Calculated properties

AgBaBr<sub>6</sub> (space group R-3m, #166); r²SCAN; unit cell volume (hexagonal axes, 24 atoms): 759.2 Å³
MnNi (space group P-6m2, #187); r²SCAN (remark: not the ground state; doubtful); unit cell volume (2 atoms): 20.73 Å³
BaSrTi2O6 (space group P4mm); PBEsol; volume of the unit cell (10 atoms): 123.1 Å³
Ge<sub>2</sub>ThY<sub>2</sub> (space group P4/mbm, #127); r²SCAN; unit cell volume: 255.2 Å³; number of formula units Z: 2; volume per atom: 25.52 Å³
Hf<sub>2</sub>NPd (space group P6<sub>3</sub>/mmc, #194); mBEEF; volume of the unit cell (Z = 2): 118.2 Å³
LiSnY (space group P6<sub>3</sub>mc, #186); r²SCAN; volume of the conventional unit cell (6 atoms): 139.6 Å³
Sc10Ag8SnSi (space group I4/mmm); PET-MAD-S 1.6 (machine-learned potential); cell volume V: 804.5 Å³; number of formula units Z: 2
Al<sub>2</sub>CaLa (space group Amm2, #38); r²SCAN; unit cell volume: 234.8 Å³; number of atoms in the cell: 8; volume per atom: 29.35 Å³